Simulation summary

At the DFT (r2SCAN) level, YCoGa2 in No. 65 shows a total spin moment of 0.00 μB/formula unit.